Calculated properties

tetragonal InZn$_2$Zr in P4/mmm, tetragonal
functional: r²SCAN
worst-axis ρ$_{0λ}$: 18.1 ×10⁻¹⁶ Ω m²

monoclinic Ag$_9$Pd$_3$Sr in C2/m, monoclinic
functional: r²SCAN
worst-axis ρ$_{0λ}$: 16.0 ×10⁻¹⁶ Ω m²

rhombohedral Ag$_2$Au$_9$Ca in R-3m, rhombohedral
functional: r²SCAN
worst-axis ρ$_{0λ}$: 17.5 ×10⁻¹⁶ Ω m²

Sc3Ga3Si in Imm2
functional: r²SCAN
worst-axis ρ$_{0λ}$: 22.5 ×10⁻¹⁶ Ω m²
spin polarisation of the current: 18 %

monoclinic Ga$_2$Pd$_8$Sn in C2/m, monoclinic
functional: r²SCAN
worst-axis ρ$_{0λ}$: 15.5 ×10⁻¹⁶ Ω m²

Chevrel-phase Mo$_6$Se$_8$Tl
functional: r²SCAN
worst-axis ρ$_{0λ}$: 51.5 ×10⁻¹⁶ Ω m²

monoclinic LiO$_6$RuSr$_2$ in P2$_1$/c, monoclinic
functional: r²SCAN
worst-axis ρ$_{0λ}$: 42.9 ×10⁻¹⁶ Ω m²
spin polarisation of the current: 100 %

monoclinic As$_3$Rh$_4$Si in Pm, monoclinic
functional: r²SCAN
worst-axis ρ$_{0λ}$: 41.6 ×10⁻¹⁶ Ω m²